Simulation summary

Q: What does r2SCAN give for cubic Ni7Mn (#225)?
A: The intraband plasma frequency is 6.35 eV, the rms band velocity at the Fermi level is 4.20 ×10⁵ m/s, the product of electrical resistivity ρ and carrier mean free path λ is 6.42 ×10⁻¹⁶ Ω m² and the spin polarization of the current is 39 %.

Task: estimate the r2SCAN result for Mg3ZrAg2 (P4/mmm).
Answer: atomic volume 19.6 Å^3/atom

Task: estimate the r2SCAN+rVV10 result for orthorhombic ordered NiSb0.5P0.5 (#59).
Answer: ρ_calc 7.71 g/cm³, E_hull (compound itself excluded from the hull) 61 meV per atom, energy of cohesion 4.38 eV atom⁻¹ and density of states at the Fermi level 0.44 per eV per atom

Q: What does r2SCAN+rVV10 give for Ag2PbF8 (C2/m)?
A: The B0 is 53 GPa.

Q: What does r2SCAN+U+rVV10 give for monoclinic Sn2MnO2Br2 (#12)?
A: The ΔHf is -1.39 eV atom⁻¹.

Q: What does r2SCAN shifted to the HSE06 gap with spin–orbit coupling give for CsKPo (P4/nmm)?
A: The ordinary refractive index at 589 nm is 2.38 and the refractive index at 589 nm for light polarized along c is 2.52.

Task: estimate the HSE06 result for monoclinic RhIn7Ca4O16 (#6).
Answer: calculated Eg^dir 2.47 eV and calculated band gap including spin-orbit coupling 2.45 eV

Q: What does r2SCAN give for tetragonal Au2Nb3 (#139)?
A: The magnetic moment per atom is 0.00 Bohr magnetons per atom.

Q: What does r2SCAN+rVV10 give for I4/mcm Zr2Si(101) on Fm-3m NaF(100), fit 2?
A: The shortest film–substrate distance is 2.21 angstrom and the interfacial dipole shift is 2.13 eV.

Q: What does r2SCAN give for orthorhombic ZnCo2Sc6 (#71)?
A: The occupation n_3d per Sc atom is 1.9, the centre of gravity of the occupied Sc 3d states with respect to the Fermi energy is -1.34 eV, the occupation n_3d per Co atom is 8.0, the centre of gravity of the occupied Co 3d states with respect to the Fermi energy is -1.77 eV, the occupation n_3d per Zn atom is 9.9 and the centre of gravity of the occupied Zn 3d states with respect to the Fermi energy is -6.95 eV.

Q: What does r2SCAN+rVV10 give for Al5As3S3 (Pna21)?
A: The atomic volume is 22.6 Å^3/atom.

Task: estimate the r2SCAN+rVV10 result for Mo(110) in contact with ZnGa2O4(001).
Answer: equilibrium interfacial distance d0 1.88 angstrom

Task: estimate the r2SCAN result for monoclinic Nb2Mg3O8 (#12).
Answer: hole Fröhlich mass 3.9 m_e and electron Fröhlich mass 3.4 m_e

Task: estimate the r2SCAN result for cubic Ga8Rh4Sc3 (#225).
Answer: intraband plasma frequency 3.43 eV, rms band velocity at the Fermi level 4.61 ×10⁵ m/s and product of electrical resistivity ρ and carrier mean free path λ 20.2 ×10⁻¹⁶ Ω m²

Q: What does PBEsol give for Hf2RhPt3 (P4mm) (on the lattice of Hf2RhAu3)?
A: The lowest zone-center optical phonon frequency (negative if imaginary) is 54.40 1/cm.

Q: What does r2SCAN give for a (110) slab of tetragonal AlNdSrO4 (#107) (remark: 4f levels left out)?
A: The surface ionisation energy is 5.76 eV.

Task: estimate the r2SCAN result for a dilute Ag solute in TiRu3O8 (Immm) (remark: it replaces Ti; with a chemical potential of -7.78 eV for the replaced atom).
Answer: solution energy relative to the elemental solute 1.93 eV

Task: estimate the r2SCAN+rVV10 result for trigonal TbSrNaCl6 (#163).
Answer: electron effective mass in the ab plane 1.7 m_e and electron effective mass along [001] 3.0 m_e

Task: estimate the r2SCAN result for a (100) slab of tetragonal Sc5SiSe4 (#87) (terminated by half a plane of ScSe over ScSi).
Answer: workfunction 3.47 eV

Task: estimate the r2SCAN result for tetragonal InIr2Sr2Si (#99).
Answer: occupation n_3p per Si atom 3.1 and centre of gravity of the occupied Si 3p states with respect to the Fermi energy -3.60 eV

Q: What does HSE06 give for CsLuO2 (P63/mmc)?
A: The calculated lowest direct band-gap energy E_dir is 4.415 eV.

Q: What does r2SCAN give for orthorhombic Y2LaS4 (#63)?
A: The reflectance dip wavelength is 650 nm and the reflectance at the dip minimum is 10 %.

Task: estimate the r2SCAN result for RbNaTe (P4/nmm).
Answer: atomic volume 37.5 Å^3/atom

Q: What does r2SCAN give for tetragonal Pt3NiLa2Si4 (#115)?
A: The room-temperature resistivity is 50.0 uOhm cm.

Q: What does r2SCAN+U give for BiMnO3 (C2/c) (at 600 K)?
A: The κph ∥ a is 1.8 W m⁻¹ K⁻¹, the b-axis lattice thermal conductivity is 1.4 W m⁻¹ K⁻¹ and the phonon thermal conductivity parallel to c is 1.5 W m⁻¹ K⁻¹.

Q: What does DD-r2SCANH give for tetragonal ordered Sr0.5Ca0.5TiO3 (#123) (2/2 SL)?
A: The median energy of optical transitions is 8.197 eV.

Task: estimate the r2SCAN+rVV10 result for monoclinic TiAg2Te3 (#11).
Answer: occupation n_4d per Ag atom 9.8, centroid of the occupied Ag 4d PDOS (E_VBM = 0) -4.97 eV, occupation n_3d per Ti atom 2.8, centroid of the occupied Ti 3d PDOS (E_VBM = 0) -2.25 eV, occupation n_5s per Te atom 1.9 and centroid of the occupied Te 5s PDOS (E_VBM = 0) -11.44 eV

Q: What does r2SCAN give for tetragonal Al4PtGe (#123)?
A: The Pt 5d PDOS at EF (states/eV/Pt atom) is 0.045, the Al 3p PDOS at EF (states/eV/Al atom) is 0.13, the Ge 4s PDOS at EF (states/eV/Ge atom) is 0.038 and the Ge 4p PDOS at EF (states/eV/Ge atom) is 0.21.

Task: estimate the r2SCAN result for the (121) surface of Cu2GaBS4 (I-4) (remark: may be polar).
Answer: γ_surf 0.73 J/m2

Task: estimate the r2SCAN result for orthorhombic Ni2PtCoSi5 (#44) (+4.5% (001) biaxial strain).
Answer: mean density of states in a window of roughly ±0.2 eV centred on EF 0.394 states/eV per atom and average in-plane stress (tensile positive) 7.491 GPa

Task: estimate the r2SCAN result for tetragonal PuCu2YO2S2 (#99).
Answer: size of the spin moment per plutonium atom with spin-orbit interaction included 4.15 μ_B and total spin magnetic moment with spin-orbit coupling 4.86 μB per formula unit

Q: What does r2SCAN+rVV10 give for amorphous Bi59Nb41 oxide (remark: a learned potential made the glass)?
A: The average Z*(Bi) is 4.40 e, the average Z*(Nb) is 5.79 e and the average Z*(O) is -2.58 e.